Simulation summary

Crystal & Space group & Method & Result \\
\hline
neptunium(II) oxide & Fm-3m, #225 & SevenNet-l3i5 (machine-learned potential) & unit cell volume 114.8 Å³; number of formula units Z 4; volume per atom 14.35 Å³ \\
TiNb2RuN4 & P-3m1, #164 & PBEsol & cell volume V 81.12 Å³; number of formula units Z 1; volume per atom 10.14 Å³ \\
Zr2Cd3 & I4/mmm, #139 & r²SCAN & cell volume (Z = 2) 216.4 Å³ \\
Ta3CrMo2Co3Pt3 & P-1, #2 & PBEsol & cell volume V 167.7 Å³; number of formula units Z 1; volume per atom 13.97 Å³ \\
Ge2Si2OS7 & I41/a & r²SCAN & cell volume V 2341 Å³; number of atoms in the cell 96; volume per atom 24.39 Å³ \\
Sc4AgZn2Al & C2, #5 & PET-MAD-S 1.6 (machine-learned potential) & conventional cell volume (Z = 6) 921.3 Å³ \\
Cr3Al4 & I4/mmm, #139 & PBEsol & unit cell volume 185.1 Å³; number of atoms in the cell 14 \\
C15 HfV2 & Fd-3m, #227 & AM05 & cell volume 376.1 Å³; number of atoms in the cell 24; volume per atom 15.67 Å³ \\